Simulation summary

F6 Li1 Mn1 V1 in P-31c by DFT (PBE) -> calculated density 3.55 g/cc, formation energy with respect to competing phases 3 meV/atom, cohesive energy per atom 4.69 eV per atom [experiment: F6 Li1 Mn1 V1 (trigonal, LiMnGaF6 type, P321): density = 3.705 g/cm³ (X-ray density)]
B3 C5 Y2 in Pmc2₁ by DFT (PBE) -> calculated density 4.37 g/cc, cohesive energy per atom 7.03 eV per atom, DOS at the Fermi level 0.21 per eV per atom
Bi1 Br6 K2 Na1 in P2₁/c by DFT (r2SCAN) -> calculated density 3.87 g/cc, cohesive energy per atom 2.82 eV per atom
As2 Mo1 Ti1 in Pmc2₁ by DFT (r2SCAN) -> calculated density 7.30 g/cc, formation energy with respect to competing phases 25 meV/atom, cohesive energy per atom 4.67 eV per atom, DOS at the Fermi level 0.36 per eV per atom
Br6 Hf1 Li2 in R-3 by r2SCAN+rVV10 -> calculated density 4.69 g/cc, formation energy with respect to competing phases -31 meV/atom, cohesive energy per atom 3.76 eV per atom
Ca1 Na1 Sb1 Te3 in Imm2 by DFT (r2SCAN) -> calculated density 4.93 g/cc, formation energy with respect to competing phases 41 meV/atom, cohesive energy per atom 3.05 eV per atom
As2 Eu1 O4 in Aea2 by DFT (r2SCAN) -> calculated density 5.44 g/cc, cohesive energy per atom 4.68 eV per atom, DOS at the Fermi level 0.35 per eV per atom
Be1 Cd3 in P6₃/mmc by DFT (r2SCAN) -> calculated density 7.62 g/cc, cohesive energy per atom 1.44 eV per atom, DOS at the Fermi level 0.215 per eV per atom
Ag2 F6 Pt1 in P-3 by DFT (r2SCAN) -> calculated density 7.19 g/cc, formation energy with respect to competing phases -63 meV/atom, cohesive energy per atom 3.31 eV per atom
Bi3 K4 Pb3 Se10 in C2/m by r2SCAN+rVV10 -> calculated density 6.15 g/cc, cohesive energy per atom 3.21 eV per atom, DOS at the Fermi level 0.49 per eV per atom
Cl4 O1 Ta1 Tl1 in C2/m by r2SCAN+rVV10 -> calculated density 5.46 g/cc, cohesive energy per atom 4.55 eV per atom
Na2 O3 Sn1 in C2/m by DFT (r2SCAN) -> calculated density 4.90 g/cc, formation energy with respect to competing phases -107 meV/atom, cohesive energy per atom 4.25 eV per atom
B1 I3 in P6₃/m by r2SCAN+D4 -> calculated density 4.09 g/cc [experiment: density = 3.96 g/cm³ (298 K)]
rammelsbergite (NiAs2) in Pnnm by DFT (r2SCAN) -> calculated density 7.10 g/cc, formation energy with respect to competing phases -55 meV/atom, cohesive energy per atom 3.74 eV per atom, DOS at the Fermi level 0.39 per eV per atom [experiment: density = 7.091 g/cm³ (rammelsbergite, 300 K)]
Cs2HgMnCl6 in Fm-3m by r2SCAN+U -> calculated density 4.28 g/cc, formation energy with respect to competing phases 16 meV/atom
Ba1 Mg1 S4 Si1 in Ama2 by r2SCAN+rVV10 -> calculated density 2.98 g/cc, formation energy with respect to competing phases 23 meV/atom, cohesive energy per atom 4.63 eV per atom
Ag1 Cs1 F6 in R-3 by DFT (r2SCAN) -> calculated density 4.21 g/cc, formation energy with respect to competing phases -40 meV/atom, cohesive energy per atom 2.63 eV per atom
Mg1 O6 Si1 Y2 in P2₁/c by DFT (r2SCAN) -> calculated density 5.24 g/cc, cohesive energy per atom 6.62 eV per atom
Al1 Ru2 Th2 in Immm by DFT (r2SCAN) -> calculated density 10.79 g/cc, cohesive energy per atom 6.17 eV per atom, DOS at the Fermi level 0.774 per eV per atom
La1 Lu5 Rh2 Ru2 in P4mm by DFT (r2SCAN) -> calculated density 10.78 g/cc, formation energy with respect to competing phases 47 meV/atom, cohesive energy per atom 5.52 eV per atom, DOS at the Fermi level 0.44 per eV per atom
Cs1 O6 Pb3 in C2/m by DFT (r2SCAN) -> calculated density 6.37 g/cc, formation energy with respect to competing phases 27 meV/atom, cohesive energy per atom 3.71 eV per atom, DOS at the Fermi level 0.12 per eV per atom
KIr2Ge2 in I4/mmm by DFT (PBEsol) -> calculated density 9.89 g/cc, DOS at the Fermi level 0.42 per eV per atom
Ba2 Bi1 La1 O6 in Fm-3m by DFT (r2SCAN) -> calculated density 6.90 g/cc, formation energy with respect to competing phases 29 meV/atom, cohesive energy per atom 5.30 eV per atom
B1 La1 Ru1 in P4/nmm, no spin by DFT (PBE) -> calculated density 6.61 g/cc, cohesive energy per atom 6.09 eV per atom, DOS at the Fermi level 0.89 per eV per atom
Mo3 Na1 Se3 in P6₃/m by DFT (r2SCAN) -> calculated density 6.08 g/cc, formation energy with respect to competing phases -55 meV/atom, cohesive energy per atom 4.40 eV per atom
Cd2 Y1 in P6/mmm by DFT (r2SCAN) -> calculated density 7.14 g/cc, formation energy with respect to competing phases -36 meV/atom, cohesive energy per atom 2.48 eV per atom, DOS at the Fermi level 0.62 per eV per atom
Ag1 Mo3 in Pm-3n by DFT (PBEsol) -> calculated density 10.61 g/cc, average nearest-neighbor distance 2.566 Å, lattice constant a 4.985 Å, average of the 12 shortest interatomic distances from the Ag site 2.786 Å
F2 Mn1 in P-31m by r2SCAN+U -> calculated density 3.99 g/cc [experiment: F2 Mn1 (P42/mnm): density = 4 g/cm³]
P2 Pd3 S8 in P-3m1 by r2SCAN+rVV10 -> calculated density 3.57 g/cc, formation energy with respect to competing phases -43 meV/atom, cohesive energy per atom 3.84 eV per atom
Mn3 O6 Re1 in R3 by DFT (r2SCAN) -> calculated density 6.74 g/cc
Nb9 Sc1 in P4/mmm by DFT (PBE) -> calculated density 7.83 g/cc, formation energy with respect to competing phases 54 meV/atom, cohesive energy per atom 6.65 eV per atom, DOS at the Fermi level 1.47 per eV per atom
Br3 Cl1 Zn1 in Pmma by r2SCAN+rVV10 -> calculated density 3.87 g/cc, formation energy with respect to competing phases 28 meV/atom, cohesive energy per atom 2.17 eV per atom